| formula | symmetry | functional | bulk elastic modulus [GPa] | lab value |
|---|---|---|---|---|
| rock-salt ZrC | - | r²SCAN | 231 | bulk modulus 209 GPa (ultrasonic) |
| LaPtBN | P4/nmm | MACE-MPA-0 (machine-learned potential) | 141 | - |
| HfV4B2 | Cmmm | r²SCAN | 203 | - |
| RbHSeO3 | P-1 | r²SCAN | 21 | - |
| filled skutterudite PrFe4P12 | - | HSE | 169 | - |
| chalcopyrite ZnSiAs2 | - | r²SCAN | 77 | - |
| RhCuZn2 | P4/mmm | r²SCAN | 167 | - |
| MgCu2 | Fd-3m | r²SCAN | 104 | bulk modulus 88 GPa |
| Pt4Zn3Al | I4/mmm | r²SCAN | 200 | - |
| YSbTe | P4/nmm | r2SCAN+rVV10 | 67 | - |
| Cs2MnF6 | Fm-3m | r2SCAN+U | 19 | - |
| SrRhO6I | P312 | BLYP | 77 | - |
| Tl2WCl6 | Fm-3m | GGA-PBEsol | 21 | - |
| Pd12Au3Sb | P4/mmm | r²SCAN | 172 | - |
| K4Ti3S14 | C2/c | r²SCAN | 20 | - |
| Y2MgPtO6 | P21/c | r²SCAN | 180 | - |